Computed values

orthorhombic Sn2O4C (P2_12_12_1, No. 19), C 1s level, reference: graphite, in space group 194 | r2SCAN | electron binding energy with the valence band edge E_v taken as zero: 288.02 eV | ΔBE: 3.62 eV | initial-state term of the binding energy shift ΔE_B: 2.46 eV | core-level shift due to final-state effects: 1.16 eV
In2Si2O7 (C2/m), O 1s core level, reference: IrO2, in space group 136 | r2SCAN | electron binding energy with the valence band edge E_v taken as zero: 528.69 eV | ΔBE: -1.31 eV | initial-state term of the binding energy shift ΔE_B: -3.72 eV | core-level shift due to final-state effects: 2.41 eV
cubic TiCaO3 (Pm-3m, No. 221), Ca 2p3/2 level | HSE06 | electron binding energy with the valence band edge E_v taken as zero: 344.38 eV
rhombohedral YOF (R-3m), O 1s core level | HSE06 | electron binding energy with the valence band edge E_v taken as zero: 525.89 eV
tetragonal AlMg2AgSe4 (I-42m, No. 121), Se 3d5/2 level | HSE06 | electron binding energy with the valence band edge E_v taken as zero: 52.32 eV
tetragonal ZrSrO3 (P4/mbm, No. 127), Zr 3d level, reference: zirconium, in space group 194 | r2SCAN | electron binding energy with the valence band edge E_v taken as zero: 179.07 eV | ΔBE: 0.27 eV | initial-state term of the binding energy shift ΔE_B: -2.02 eV | core-level shift due to final-state effects: 2.29 eV
orthorhombic Al4CO4 (Cmc2_1, No. 36), Al 2p level, reference: aluminium, in space group 225 | r2SCAN | electron binding energy with the valence band edge E_v taken as zero: 71.90 eV | ΔBE: -0.80 eV | initial-state term of the binding energy shift ΔE_B: -3.10 eV | core-level shift due to final-state effects: 2.30 eV
rhombohedral BiFeO3 (R3c), O 1s core level | HSE06 | electron binding energy with the valence band edge E_v taken as zero: 526.68 eV
sulvanite-type VCu3Te4, Cu 2p level, reference: copper, in space group 225 | r2SCAN | electron binding energy with the valence band edge E_v taken as zero: 932.93 eV | ΔBE: 0.23 eV | initial-state term of the binding energy shift ΔE_B: -0.24 eV | core-level shift due to final-state effects: 0.46 eV
monoclinic BaBiO3 (C2/m), Ba 3d core level, reference: barium, in space group 229 | r2SCAN | electron binding energy with the valence band edge E_v taken as zero: 779.28 eV | ΔBE: -1.22 eV | initial-state term of the binding energy shift ΔE_B: -2.82 eV | core-level shift due to final-state effects: 1.60 eV
cubic Al3GaP4 (P-43m, No. 215), Al 2p level, reference: aluminium, in space group 225 | r2SCAN | electron binding energy with the valence band edge E_v taken as zero: 72.40 eV | ΔBE: -0.30 eV | initial-state term of the binding energy shift ΔE_B: -1.10 eV | core-level shift due to final-state effects: 0.80 eV
monoclinic W2Sr3O9 (C2/c, No. 15), W 4f7/2 level | HSE06 | electron binding energy with the valence band edge E_v taken as zero: 32.45 eV
beta-TeO2 (Pbca), Te 3d5/2 core level | HSE06 | electron binding energy with the valence band edge E_v taken as zero: 571.21 eV